trigonal MgZn4S5 (space group P3m1, #156) by r²SCAN → theoretical Eg (nonpolar reference) 2.12 eV